Boltzmann transport at a constant relaxation time (r2SCAN's bands fitted to HSE06's, with spin-orbit coupling) run on Na₂ZnSn₃ (Cm, monoclinic), temperature: 300, bands: hse06, doping: 20 finished: thermopower at room temperature for electron doping of 10²⁰ cm⁻³ within the constant scattering time approximation = -2 μV K⁻¹, electron m*_cond at n = 10²⁰ cm⁻³ and 300 K = 0.32 mₑ, n-type Nv*K* at room temperature and a carrier density of 10²⁰ cm⁻³ = 2.5, thermopower at room temperature for hole doping of 10²⁰ cm⁻³ within the constant scattering time approximation = -2 μV K⁻¹, hole conductivity effective mass m*c (p = 10²⁰ cm⁻³, T = 300 K) = 0.43 mₑ, Fermi surface complexity factor at room temperature for a hole concentration of 10²⁰ cm⁻³ = 2.0